Calculations on NiPt2W (space group #139) with HISS yield a conventional cell volume of 109.9 Å³ and a number of formula units Z of 2. Calculations on BaSr4 (space group #166) with r2SCAN meta-GGA yield a conventional cell volume (hexagonal axes) of 876.0 Å³, a number of formula units Z of 3 and a volume per atom of 58.40 Å³. Calculations on Sn2CO6 (space group C222) with MACE-MPA-0+D3(BJ) (machine-learned potential) (remark: doubtful: it relaxed to a cell whose proportions differ from the given one's by over 8%) yield a unit cell volume of 297.1 Å³ and a number of formula units Z of 2. Calculations on RhSb2Y6 (space group #189) with r²SCAN+rVV10 yield a volume of the conventional unit cell (Z = 1) of 243.5 Å³. With HSE06 hybrid DFT, we obtain for HfZrTi2Ni4Ge4 (space group Pm) a volume of the unit cell of 187.4 Å³ and a number of formula units Z of 1. With DFT (PBEsol), we obtain for SrWO4 (space group P2/c) a volume of the unit cell (Z = 2) of 166.1 Å³. Calculations on HfCl4 (space group P2/c) with PET-MAD-S 1.6+D3(BJ) (machine-learned potential) yield a volume of the unit cell (10 atoms) of 272.0 Å³. Calculations on HfO6Pd2 (space group #162) with r2SCAN meta-GGA yield a unit cell volume (9 atoms) of 100.5 Å³. With r²SCAN+U, we obtain for BaO16V8 (space group #2) a unit-cell volume of 291.2 Å³ and a number of formula units Z of 1. Calculations on Ag2S3SeY2 (space group #8) with HSE06 hybrid DFT yield a unit cell volume of 389.9 Å³ and a number of formula units Z of 2. With GFN1-xTB (tight binding), we obtain for GaAl3P3As (space group R3m) a volume of the unit cell (hexagonal axes) of 520.7 Å³ and a number of formula units Z of 3. Calculations on RuSi6V2 (space group #66) with r2SCAN meta-GGA yield a unit-cell volume (Z = 4) of 448.6 Å³ and a volume per atom of 12.46 Å³. With r2SCAN meta-GGA, we obtain for VZn8 (space group #139) a unit cell volume (18 atoms) of 254.5 Å³. Calculations on ScTe3Y (space group #160) with optB86b-vdW yield a unit cell volume (hexagonal axes) of 473.0 Å³, a number of formula units Z of 3 and a volume per atom of 31.53 Å³. With optB86b-vdW, we obtain for AsBiSe3 (space group #62) a unit-cell volume (20 atoms) of 528.4 Å³. Calculations on Ag2CO3 (space group P21/m) with vdW-DF yield a cell volume (12 atoms) of 167.3 Å³ and a volume per atom of 13.95 Å³. With r2SCAN meta-GGA, we obtain for YPt2Ga (space group Cmcm) a unit cell volume of 288.2 Å³ and a number of formula units Z of 4. With r2SCAN meta-GGA, we obtain for Co4NbNi (space group #216) a cell volume V (Z = 4) of 288.0 Å³. Calculations on PPbPt5 (space group #123) with MACE-MPA-0 (machine-learned potential) yield a unit cell volume of 117.1 Å³ and a number of atoms in the cell of 7. Calculations on Ti6NbN7 (space group R-3m) with r2SCAN meta-GGA yield a cell volume (hexagonal axes, 42 atoms) of 405.7 Å³. Calculations on Cu16GeS32Sn7Zn8 (space group #8) with r²SCANh yield a conventional cell volume (128 atoms) of 2519 Å³. Calculations on alpha-tristrontium phosphate (space group #166) with r²SCAN+rVV10 yield a cell volume V (hexagonal axes, 39 atoms) of 491.8 Å³. Calculations on SrPd2InSi (space group P4/nmm) with r²SCAN+SOC yield a cell volume of 206.2 Å³, a number of atoms in the cell of 10 and a volume per atom of 20.62 Å³. With DFT-LDA, we obtain for Si4CGe3 (space group Cm) a volume of the conventional unit cell of 281.2 Å³ and a number of formula units Z of 2. With r2SCAN meta-GGA, we obtain for Ti4IrPtB2 (space group I4/mcm) a conventional cell volume (32 atoms) of 420.8 Å³. Calculations on C18H26CuN4O4S2 (space group P-1) with r²SCAN+rVV10 yield a unit cell volume of 485.6 Å³ and a number of atoms in the cell of 55. With r2SCAN meta-GGA, we obtain for Si2Ta2TiZr (space group #107) a unit cell volume of 208.5 Å³ and a number of formula units Z of 2. Calculations on Zn2SiTe4 (space group I-4) with r2SCAN meta-GGA yield a cell volume (14 atoms) of 416.6 Å³ and a volume per atom of 29.76 Å³. With r²SCAN+rVV10, we obtain for TlCl3 (thallic chloride) (space group #190) a unit-cell volume of 433.1 Å³ and a number of formula units Z of 4. With HSE06 hybrid DFT, we obtain for PPdSr (space group #187) a conventional cell volume of 65.96 Å³ and a number of formula units Z of 1. With r2SCAN meta-GGA, we obtain for Sc2Rh5Ge (space group Pbam) a cell volume (Z = 2) of 236.5 Å³. With DFT-LDA, we obtain for Sn2CGe (space group P63mc) a cell volume (8 atoms) of 166.3 Å³.